Computed values

monoclinic C11H14N2O7S (P21) by r2SCAN+rVV10 => energy above hull 240 meV/atom, cohesive energy 4.72 eV/atom, density 1.69 g/cm³
Cd3NpO6 (R-3) by r2SCAN+U => energy above hull 3 meV/atom, density 7.74 g/cm³
orthorhombic Mg2BN2Cl (Pbca) by r2SCAN => energy above hull 3 meV/atom, cohesive energy 4.80 eV/atom, density 2.39 g/cm³; vs measured: Mg2BN2Cl (orthorhombic): density = 2.385 g/cm³ (powder, X-ray density)
triclinic C10H11ClN2O2S (P-1) by r2SCAN+rVV10 => energy above hull 226 meV/atom, cohesive energy 4.77 eV/atom, density 1.55 g/cm³